Computed values

Within DFT (r2SCAN), monoclinic Mg2Ta7H11 in Cm, no. 8 is found to have a volume of the conventional unit cell (40 atoms) of 379.6 Å³ and a volume per atom of 9.490 Å³. orthorhombic LiNO2 in Imm2, no. 44 was studied in DFT (PBE), where its conventional cell volume equals 85.58 Å³ and its number of atoms in the cell equals 8. orthorhombic RbFe2F7 in Ima2, no. 46 was studied in r²SCAN+U, where its cell volume (40 atoms) equals 583.2 Å³. Within DFT (r2SCAN), BaPd12Ge6 in R-3m is found to have a unit cell volume (hexagonal axes, Z = 3) of 991.8 Å³.